Computed values

Calculations on tantalum incorporated on the niobium sublattice (5-fold site) in orthorhombic C1 Hf2 N2 Nb2 (space group Imm2, no. 44) (x_Ta = 25%) with DFT-r2SCAN yield a cell parameter a of 4.475 Å, a lattice parameter b of 4.478 Å, a lattice constant c of 8.961 Å, a ⟨d⟩ from the doped site to its 5 NNs of 2.205 Å and a change in cell volume per atom of -0.214 %.